Q: What does HSE06 with spin–orbit coupling give for ordered BaTe0.5Se1.5 in Immm, orthorhombic?
A: The intrinsic a-axis thermopower at 300 K is 21 μV/K, the intrinsic a-axis thermopower at 600 K is 41 μV/K, the intrinsic a-axis thermopower at 900 K is 61 μV/K, the Seebeck tensor component S_bb at 300 K without doping is -4 μV/K, the Seebeck tensor component S_bb at 600 K without doping is -5 μV/K and the Seebeck tensor component S_bb at 900 K without doping is -12 μV/K.

Task: estimate the r2SCAN with HSE06 band edges result for antisite Al on the B sublattice in Al3BC3 in P6_3cm, hexagonal (4b site (1/3, 2/3, 0.26)) (remark: further charges may be stable).
Answer: ZPL (h⁺ capture at q = -2) 2.06 eV, reorganization energy for hole capture by the q = -2 defect 0.75 eV, average phonon energy ⟨ħω⟩ for hole trapping at a defect of charge -2 80 meV, classical hole capture barrier from the configuration coordinate diagram (initial charge -2) 0.58 eV, peak emission energy E_em for hole capture at charge -2 (if radiative) 1.32 eV and emission bandwidth at 300 K for hole capture by a center of charge -2 0.60 eV

Q: What does HSE give for GdP5 in P2_1/m, monoclinic?
A: The computed E_gap is 0.62 eV.

Q: What does GGA-PBEsol give for a Se dopant on a Te site (site 1 of 3) in ordered Sc2S0.5Te2.5 in P-1, triclinic (1/15 substitution)?
A: The electronic density of states near the Fermi level (within about 0.4 eV) is 0.310 states/eV per atom.

Q: What does r2SCAN+D3(BJ) give for C27H22N2O in P-1, triclinic (pressure: 1 GPa)?
A: The m_h* (harmonic average over directions) is 2.402 m_e.

Task: estimate the r²SCAN result for Ag3BO3 in R32, rhombohedral.
Answer: interband ε_2 at 0.5 eV 1.7, interband ε_2 at 0.75 eV 3.3, interband ε_2 at 1 eV 3.1, interband ε_2 at 1.25 eV 2.6, interband ε_2 at 1.5 eV 2.8 and interband ε_2 at 2 eV 3.7

Q: What does r²SCAN give for ZrPdAl in Pnma, orthorhombic?
A: The Zr 4d partial density of states at the Fermi level per eV per Zr atom is 1.09, the Pd 4d partial density of states at the Fermi level per eV per Pd atom is 0.24 and the Al 3p partial density of states at the Fermi level per eV per Al atom is 0.45.

Q: What does r²SCAN give for Ca2Au3Zn in Cm?
A: The ΔE_f is -0.73 eV/atom.

Q: What does GGA-PBEsol give for MgCdZn2Te4 in P-42m, tetragonal (remark: doubtful)?
A: The static ε_r is 10.7.

Task: estimate the r²SCAN result for Rh5AgIn4 in P4/mmm, tetragonal.
Answer: spectral reflectance R(λ) at 450 nm 48 %, spectral reflectance R(λ) at 550 nm 52 %, spectral reflectance R(λ) at 633 nm 54 % and spectral reflectance R(λ) at 650 nm 54 %

Q: What does r2SCAN+U+rVV10 give for Fe3IBr7 in P1, triclinic?
A: The average net Bader charge per Fe atom is 1.35 e, the average net Bader charge per I atom is -0.32 e and the average net Bader charge per Br atom is -0.53 e.

Task: estimate the HSE result for a vacancy on the N sublattice in BaMg3TiN4 in Cm, monoclinic (at (0.62, 0, 0.37), Wyckoff 2a) (remark: further charges may be stable).
Answer: (3+/2+) level relative to the valence band maximum 0.67 eV, (3+/2+) level's depth below the conduction band minimum 2.66 eV, (2+/+) level relative to the valence band maximum 1.41 eV, (2+/+) level's depth below the conduction band minimum 1.92 eV, (+/0) level relative to the valence band maximum 2.62 eV and (+/0) level's depth below the conduction band minimum 0.71 eV

Task: estimate the r²SCAN result for Y5ScCu6 in Immm, orthorhombic.
Answer: wavelength of the reflectance dip 400 nm and reflectivity at the dip 30 %

Q: What does r2SCAN with HSE06 band edges give for antisite S on the In sublattice in normal spinel MgIn2S4 (remark: further charges may be stable)?
A: The zero-phonon line (ZPL) for electron capture at q = +1 is 1.48 eV, the Franck-Condon shift d_FC for capture of an electron by a center of charge +1 is 1.26 eV, the mean phonon energy of the q → q − 1 electron-capture transition with q = +1 is 17 meV, the lower bound to the Huang-Rhys S factor for electron capture at a centre in charge state +1 is 75.8 and the classical NMP barrier (e⁻ capture, initial charge state +1) is 0.01 eV.

Task: estimate the r²SCAN result for Ta3Ni2Ge in Fd-3m, cubic.
Answer: calculated density 13.82 g cm⁻³, decomposition energy (negative if stable) 101 meV per atom, atomization energy per atom 6.46 eV/atom and D(E_F) 0.71 per eV per atom

Q: What does r2SCAN+rVV10 give for Tl3Bi2ScSe6 in C2/m, monoclinic?
A: The cell volume per atom is 28.3 A^3/atom.